DFT results

1. plutonium fluoride (Pu₂F₅) (space group C2/c): r2SCAN bulk modulus K 91 GPa
2. Ca₃Ir(CN)₃ (space group P6₃/m): r2SCAN with spin–orbit coupling (remark: The undoped crystal's own electrons and holes change the coefficient by 10 μV/K or more up to 10¹⁸ per cm³ at 600 K and up to 10¹⁹ at 900 K, and the second set's often at heavier doping and lower temperature too. Those values, of which some even have their sign reversed, hang on the gap, and on giving electrons and holes the same relaxation time. r2SCAN usually makes a gap too narrow. HSE06 gives these bands a gap of 1.43 eV) a-axis electrical conductivity per relaxation time σ/τ of the undoped material at 600 K 0.0019 ×10¹⁸ per Ω m s, a-axis electrical conductivity per relaxation time σ/τ of the undoped material at 900 K 0.066 ×10¹⁸ per Ω m s, conductivity-to-relaxation-time ratio (undoped, c direction, 600 K) 0.00074 ×10¹⁸ per Ω m s, conductivity-to-relaxation-time ratio (undoped, c direction, 900 K) 0.024 ×10¹⁸ per Ω m s
3. rock-salt sodium hydride (100) grown on monoclinic zirconia(11-1): r2SCAN+rVV10 with HSE06 band edges Ev(NaH) - Ev(ZrO₂) 0.616 eV, Ec(NaH) - Ec(ZrO₂) 0.310 eV
4. magnesium gallium bromide (MgGaBr₃) (space group Pnma): r2SCAN shear modulus of elasticity 8 GPa, modulus of elasticity in tension 20 GPa
5. α-boron, +2.4% biaxial strain in the (0001) plane, other dimensions held: r2SCAN+D4 minimum optical phonon frequency ω_min at the Γ point (imaginary modes negative) 481.6 cm^-1, average electronic part of the relative permittivity 8.974, static refractive index n(0) averaged over directions 2.996, signed birefringence (nε − nω) -0.438; vs experimental value: unstrained B (beta-rhombohedral, R-3m): electronic permittivity 8.4 (polycrystal, short-wavelength side of the 21 um absorption band); unstrained B (phase not stated): refractive index 3.4
6. KAc2NpO6(O2) (space group P2/m): r2SCAN hole mass along an axis tilted 3° from [101] 3.4 m₀, hole mass along an axis tilted 18° from [10−1] 19 m₀
7. potassium samarium hafnium sulfide (K₃Sm₃HfS₈) (space group R-3m): r2SCAN+rVV10 ab-plane effective electron mass 0.47 m₀, electron effective mass me* along the c direction 1.7 m₀
8. Ba₂SCl₂ (space group P-3m1): LDA electron effective mass 0.59 m₀
9. Sc₂ZrAl₃ intermetallic (space group Imma): r2SCAN resistivity × MFP, worst axis 24.2 ×10⁻¹⁶ Ω m², transport spin polarization Pt 4 %
10. silver bismuth tin selenide (AgBi₂SnSe₅) (space group Cmc2₁): r2SCAN+rVV10 (remark: metallic, and in good metals electrons carry most of the heat) Pugh's ratio B/G 3.61, speed of sound (longitudinal) 2.69 km/s, S-wave velocity VS 1.21 km/s, mean acoustic wave velocity 1.36 km/s, Debye temperature (ΘD) 135 K, theoretical minimum κL 0.32 W m-1 K-1
11. Bi₂GaAsTe₆ (space group R-3): strained cells' stresses (r2SCAN+rVV10) longitudinal elastic constant supplied to AMSET 42 GPa
12. Cu₂TeBr (space group P4mm): r2SCAN+rVV10 average interband ε₂ between 800 and 2500 nm 2.4
13. HgGeSb₂ (space group R-3m): HSE06 formation energy 0.17 eV/atom
14. amorphous ZnGa2O4: r2SCAN+rVV10 (remark: a learned potential made the glass) Cahill minimum lattice thermal conductivity at 300 K 1.0 W m-1 K-1, high-temperature k_min from the Cahill model 1.1 W m-1 K-1, longitudinal speed of sound 5.24 km/s, transverse elastic wave velocity 2.74 km/s
15. lanthanum nickel phosphide (LaNi₂P₂) (space group I4/mmm): r2SCAN highest phonon energy ħω_max 42 meV
16. Au₂Zn₂Al intermetallic (space group Pmmn): r2SCAN spectral position of the reflectivity minimum 400 nm, dip reflectance 53 %